DFT results

When Ca2Co3Zn (space group R-3m) is calculated with DFT-PBEsol, the cell volume (hexagonal axes, Z = 3) is 280.4 Å³.
We ran DFT-r2SCAN on Pd2OF3 (space group Pm) and found that its cell volume (6 atoms) is 77.28 Å³.
When MgHgZnTe3 (space group Cm) is calculated with MACE-MPA-0+D3(BJ) (machine-learned potential), the cell volume is 387.4 Å³ and the number of atoms in the cell is 12.
When CoSi (cobalt monosilicide) (space group P6_3/mmc) is calculated with DFT-PBE, the cell volume (4 atoms) is 59.62 Å³.
We ran DFT-PBEsol on Cs2RhBr5 (space group P4/mmm) and found that its cell volume is 285.9 Å³ and its number of formula units Z is 1.
We ran DFT-r2SCAN on L12 YPd3 (space group Pm-3m) and found that its cell volume (Z = 1) is 68.71 Å³.
We ran DFT-PBE on LaWSb3 (space group Pbcm) and found that its cell volume (20 atoms) is 524.1 Å³.
We ran DFT-r2SCAN on Cu2ZnCdV2O8 (space group C2/m) and found that its cell volume (28 atoms) is 326.8 Å³.
We ran DFT-r2SCAN on Cs3TlGa4Te8 (space group P2) and found that its cell volume is 646.6 Å³, its number of atoms in the cell is 16 and its volume per atom is 40.41 Å³.
We ran MACE-MPA-0 (machine-learned potential) on K3TaSeTe3 (space group R3m) and found that its cell volume (hexagonal axes) is 952.2 Å³ and its number of atoms in the cell is 24.
When TaW6Nb (space group P4/mmm) is calculated with vdW-DF3-opt1, the cell volume is 129.5 Å³ and the number of formula units Z is 1.
When AlGe5 (space group Pmm2) is calculated with DFT-r2SCAN, the cell volume is 1706 Å³, the number of formula units Z is 13 and the volume per atom is 21.87 Å³.
When Co4Pt2Cu (space group R-3m) is calculated with DFT-PBEsol, the cell volume (hexagonal axes, Z = 3) is 256.9 Å³ and the volume per atom is 12.23 Å³.
When ZrIrAgIn (space group F-43m) is calculated with MACE-MPA-0 (machine-learned potential), the cell volume is 297.0 Å³ and the number of formula units Z is 4.
We ran SevenNet-0 (machine-learned potential) on HfTaNbC3 (space group Imm2) and found that its cell volume is 140.1 Å³ and its number of formula units Z is 2.
When Cd3ZnSe4 (space group R3m) is calculated with DFT-PBEsol, the cell volume (hexagonal axes) is 639.2 Å³, the number of atoms in the cell is 24 and the volume per atom is 26.63 Å³.